First-principles data

[GLLB-SC] C7H8N4S [P2_1], pressure: 1 GPa: electron effective mass = 5.99 electron masses
[r²SCAN+rVV10] CuLaBaSe3 (1 0 1) [Pnma], outermost layer Cu, subsurface a half-occupied layer of Se and Se, from the bulk band edges: surface ionization energy = 5.42 eV
[DFT (r2SCAN)] Sn2CdBeAs4 (1 0 0) [I-4]: surface energy = 0.81 J/m²
[DFT (r2SCAN)] AlIn2Zr6 [P-62m]: quadrupole coupling size (Al) = 3.73 MHz, highest NQR line (Al) = 1.12 MHz